| formula | symmetry | system | functional | remark | result |
|---|---|---|---|---|---|
| Y8O7 | Fm-3m | - | r²SCAN | - | net spin moment 0.00 μB/atom |
| Sc₅MgIr₆ | #71 | - | r²SCAN | - | unscreened plasma energy of the conduction electrons 5.12 eV; lowest bare plasma energy over all polarisations 4.96 eV; lowest plasmon energy 12.81 eV; −ε_1/ε_2 at 633 nm 0.71; fraction of incident sunlight absorbed by an opaque specimen 37 %; visible transmittance T_vis at a film thickness of 10 nm 37 % |
| YAgSSe | #4 | - | PBEsol | - | B_0 64 GPa |
| LiPd₃Ga | #63 | - | r²SCAN | - | Li–Pd nearest-neighbor distance 2.53 angstrom; Pd–Ga nearest-neighbor distance 2.54 angstrom |
| Li3Ce3PaS8 | R-3m | - | r²SCAN | - | Pa–S nearest-neighbor distance 2.73 angstrom; Li–S nearest-neighbor distance 2.80 angstrom; Ce–S nearest-neighbor distance 2.84 angstrom |
| non-crystalline aluminum lanthanum yttrium titanium oxide (La/(Al+La+Y+Ti) = 0.3, Y/(Al+La+Y+Ti) = 0.13, Ti/(Al+La+Y+Ti) = 0.07) | - | - | r²SCAN+rVV10 | a learned potential made the glass | electronic dielectric constant 3.52; total static dielectric constant 16.7 |
| CsCl-type rubidium bromide | #221 | - | r²SCAN+rVV10 | - | CBM effective mass 0.33 m0 |
| TiTa₂Mo | #71 | (010) facet, 6.9 Å film | PBEsol | - | density of electronic states g(E) within roughly 0.2 eV on either side of the Fermi level 1.302 states/eV per atom |